First-principles data

Calculations on cubic GaFeIr2 [Fm-3m] with r2SCAN meta-GGA yield a density ρ of 15.47 g/cc, an energy above the convex hull of competing phases of -23 meV per atom, a cohesive energy of the solid of 5.79 eV per atom and a DOS(EF) of 0.52 per eV per atom.
With r2SCAN with HSE06 band edges, we obtain for an Al-on-Cu antisite defect in hexagonal Al2CuAgO4 [P-6m2] (remark: further charges may be stable) a (+2/+1) double donor level above the valence band of 1.08 eV, a (+2/+1) double donor level below the conduction band of 1.26 eV, a (+1/0) donor level above the valence band of 1.76 eV and a (+1/0) donor level below the conduction band of 0.58 eV.
Calculations on cubic Cr4AlCoS8 [F-43m] with r2SCAN meta-GGA yield a vibrational free energy F_vib at T = 50 K of 48 meV per atom, a vibrational free energy F_vib at T = 100 K of 47 meV per atom, a vibrational free energy F_vib at T = 200 K of 36 meV per atom, a vibrational free energy F_vib at T = 298 K of 16 meV per atom, a vibrational free energy F_vib at T = 600 K of -84 meV per atom and a vibrational free energy F_vib at T = 1000 K of -275 meV per atom.
Calculations on triclinic SnTiCa2Si2O10 [P-1] with r2SCAN meta-GGA yield an electron occupation of the 3p subshell per silicon atom of 0.9, a centroid of the occupied Si 3p PDOS (E_VBM = 0) of -3.89 eV, an electron occupation of the 2p subshell per oxygen atom of 5.1 and a centroid of the occupied O 2p PDOS (E_VBM = 0) of -2.17 eV.
Calculations on Sr3In(BO3)3 [R-3] with r2SCAN meta-GGA yield a V/N of 12 Å³ per atom.
Calculations on hexagonal RuCr2TiC2 [P6_3/mmc] with PET-OMat-S (machine-learned potential) yield an elastic tensor component C44 of 75.63 GPa, a Poisson's ratio from the Hill-averaged bulk and shear moduli of 0.311, a polycrystalline P-wave velocity of 7.527 km/s, a vt (polycrystal) of 3.939 km/s and an elastic Debye temperature θD of 597.6 K.
With r2SCAN meta-GGA, we obtain for monoclinic In2NiBa6 [P2_1/c] an abs(CQ) for In of 95.3 MHz and a position of the highest-frequency peak in the indium NQR spectrum of 15.7 MHz.
Calculations on trigonal RhPdBaO6 [P312] (temperature: 300 K) with r2SCAN meta-GGA yield a phonon frequency below which 50% of the heat is carried for a grain size of 100 nm of 86 cm-1 and a phonon frequency below which 90% of the heat is carried for a grain size of 100 nm of 272 cm-1.
Calculations on rhombohedral Zn2Co3 [R-3m] with r2SCAN meta-GGA yield a R at λ = 450 nm of 56 %, a R at λ = 550 nm of 62 %, a R at λ = 633 nm of 63 % and a R at λ = 650 nm of 63 %.
With MACE-MPA-0 (machine-learned potential), we obtain for tetragonal GaFe6Ge [P4/mmm] a min. optical phonon freq. at Γ (imag. as negative) of 133.7 cm-1.
With r2SCAN + spin-orbit coupling, we obtain for SrNbO2N [P4mm] a spin splitting of the valence band of 25 meV and a conduction-band spin splitting of 0.00 meV.
With GGA-PBEsol, we obtain for orthorhombic Cu6Ni6AgCo2 [Fmm2] a calculated band gap of 0.0 eV.
Calculations on orthorhombic Sb2TeSe2 [Pnma] with r2SCAN+rVV10 shifted to the HSE06 gap yield an a-axis refractive index at 589 nm of 4.47, a refractive index along the b axis at 589 nm of 2.93 and a c-axis refractive index at 589 nm of 4.51.
With r2SCAN meta-GGA, we obtain for tetragonal Pt3Co [P4/mmm] a ρλ along the worst axis of 9.66 ×10⁻¹⁶ Ω m² and a current spin polarization of 14 %.
Calculations on cubic Zn3Li4NaF12 [Im-3] with r2SCAN meta-GGA yield a shortest Zn–F distance of 1.91 Å, a shortest Li–F distance of 1.97 Å and a shortest Na–F distance of 2.67 Å.
Calculations on C2H20CuLi2N6O22P6 [P-1] with r2SCAN+rVV10 yield a saturation magnetisation μ_0M_s of 0.020 T.
Calculations on SrCaSn2P2 [P4mm] with r2SCAN+rVV10 yield a wavelength of the dip in reflectivity of 410 nm and a reflectivity at the bottom of the spectral dip of 30 %.
With r2SCAN meta-GGA, we obtain for KFeTiSe3 [P21/m] a local magnetic moment on Fe of 3.20 μ_B and a local magnetic moment on Ti of -0.59 μ_B.
With r2SCAN meta-GGA, we obtain for orthorhombic Cu5Ni6Ir [Immm] (remark: doubtful) a ΔHf of 0.1 eV per atom.
Calculations on a substitutional N impurity at the Te site in tetragonal InZn2AgTe4 [I-42m] with HSE06 hybrid DFT yield a (0/−1) acceptor level above the valence band of 0.05 eV and a (0/−1) acceptor level below the conduction band of 1.48 eV.
With r2SCAN and r2SCAN+rVV10, we obtain for Ba4TiP4 [P-43n] an ωLO,max of 395 cm-1.
With r2SCAN meta-GGA, we obtain for tetragonal RhRuCa2Ge2 [P-4m2] an elastic stiffness C11 of 173 GPa, an elastic stiffness C12 of 52.9 GPa, an elastic stiffness C13 of 44.6 GPa, an elastic stiffness C33 of 94.4 GPa, an elastic stiffness C44 of 37.3 GPa and an elastic stiffness C66 of 80.9 GPa.
Calculations on cubic GaCuYMg [F-43m] with r2SCAN meta-GGA (remark: without LO-TO splitting) yield a top zone-centre optical mode of 230 cm-1.
Calculations on Ag5Au2Zn [Pbam] with r2SCAN meta-GGA yield an EFG tensor eigenvalue Vzz for Zn of 1.90 ×10²¹ V/m², a quadrupole asymmetry parameter for zinc of 0.10, an abs(CQ) for Zn of 5.62 MHz and a position of the highest-frequency peak in the zinc NQR spectrum of 1.68 MHz.